{"compound": "K3MnBrF6", "space_group": "P4/mbm", "method": "r2SCAN+U", "⟨q_Bader⟩(K) [e]": 0.89, "⟨q_Bader⟩(Mn) [e]": 2.26, "⟨q_Bader⟩(Br) [e]": -0.78, "⟨q_Bader⟩(F) [e]": -0.69}
{"compound": "Ba8Se3S4", "space_group": "C2/m", "method": "r2SCAN+rVV10", "⟨q_Bader⟩(Ba) [e]": 1.36, "⟨q_Bader⟩(Se) [e]": -1.48, "⟨q_Bader⟩(S) [e]": -1.50}